Q: What does hybrid DFT (HSE06) give for Lu<sub>Ba</sub> in orthorhombic BaCa<sub>2</sub>ZnSe<sub>4</sub> in Cmcm (dopant: Lu, 16.7%)?
A: The computed widest gap near the Fermi level is 2.157 eV and the computed gap between filled and empty levels is 0.000 eV.

Q: What does DD-PBE0 give for a neutral Zn-on-Sn antisite in ZnGa2SnN4 in I-4 (40-atom cell) (remark: doubtful: the k-mesh, or the interpolation on it, may be too coarse)?
A: The computed widest gap near the Fermi level is 1.443 eV, the net spin moment of the cell is 0.250 μB and the largest spin moment on one atom is 0.042 μB.